Calculated properties

compound  space group  case  method  result
Ag1 Al1 Cu2 Ni12  P-1  under biaxial strain of +3% in the (010) plane, other dimensions fixed  MACE-MPA-0 (machine-learned potential)  energy relative to the unstrained cell 22.77 meV/atom; mean in-plane stress, positive in tension 9.764 GPa
Ag1 Al1 S2  P3m1  +3.38% [0001]/[11-20] shear strain  DFT-r2SCAN  energy relative to the unstrained cell 1.420 meV/atom; shear stress 0.739 GPa
YIn5AlN7  R3m  +2% biaxial strain in the (0001) plane, other dimensions held  PET-OMAD-S (machine-learned potential)  energy relative to the unstrained cell 12.50 meV/atom; mean in-plane stress, positive in tension 7.796 GPa
Cd1 Hg2 S4 Zn1  Cm  under uniaxial strain of -0.5% in the [100] direction  PET-OMat-S (machine-learned potential)  energy relative to the unstrained cell 0.138 meV/atom; uniaxial stress, positive in tension -0.356 GPa